Simulation summary

Compound	Space group	Method	Result
Cu2NiSiO5	C2/m	r²SCAN+U	C46 -18.2 GPa
Pd3NiY2Ge4	P-4m2, No. 115	r²SCAN	C11 157 GPa; C12 89.1 GPa; C13 123 GPa; C33 153 GPa; C44 35.0 GPa; C66 32.4 GPa